## C6H16N6O6 [No. 14]
r2SCAN+rVV10 results
unit-cell volume (Z = 2): 559.6 Å³

## HfPtSe3Te [No. 156]
LDA results
unit cell volume (6 atoms): 136.8 Å³
volume per atom: 22.81 Å³

## scheelite-type YVO4
r2SCAN results
cell volume: 283.2 Å³
number of atoms in the cell: 24

## scandium aluminum indium nitride (Sc2AlInN4) [No. 6]
PBEsol results
unit cell volume: 107.6 Å³
number of formula units Z: 1